La2Cu2I in P-6m2 was studied in r²SCAN+rVV10, where its minimum Cu–Cu interatomic distance equals 2.45 angstrom, its distance between the nearest lanthanum and copper atoms equals 3.05 angstrom and its distance between the nearest lanthanum and iodine atoms equals 3.52 angstrom.
RbLiNbF6 in P-31c was studied in r²SCAN, where its distance between the nearest niobium and fluorine atoms equals 1.99 angstrom, its distance between the nearest lithium and fluorine atoms equals 2.02 angstrom and its distance between the nearest rubidium and fluorine atoms equals 2.81 angstrom.
Within r²SCAN, Sc3Cu4Ge4 in Immm is found to have a distance between the nearest copper and germanium atoms of 2.40 angstrom and a distance between the nearest scandium and germanium atoms of 2.83 angstrom.
Cr3O5(OH) in Cm was studied in r²SCAN+U, where its distance between the nearest oxygen and hydrogen atoms equals 0.97 angstrom and its distance between the nearest chromium and oxygen atoms equals 1.85 angstrom.
Cs2PbAt2Cl2 in I4/mmm was studied in r²SCAN+rVV10, where its distance between the nearest lead and chlorine atoms equals 2.83 angstrom, its distance between the nearest lead and astatine atoms equals 3.27 angstrom and its distance between the nearest cesium and chlorine atoms equals 3.71 angstrom.
Mg2FeO2(BO3) in Pbam was studied in r²SCAN+U, where its distance between the nearest boron and oxygen atoms equals 1.37 angstrom, its distance between the nearest iron and oxygen atoms equals 1.97 angstrom and its distance between the nearest magnesium and oxygen atoms equals 1.97 angstrom.
InVSe2 in Cm was studied in r²SCAN+rVV10, where its distance between the nearest vanadium and selenium atoms equals 2.48 angstrom and its distance between the nearest indium and selenium atoms equals 2.79 angstrom.
Within r²SCAN+rVV10, C6H6N4O2 in P-1 is found to have a distance between the nearest hydrogen and nitrogen atoms of 1.01 angstrom, a distance between the nearest carbon and hydrogen atoms of 1.09 angstrom, a distance between the nearest carbon and oxygen atoms of 1.23 angstrom and a distance between the nearest carbon and nitrogen atoms of 1.32 angstrom.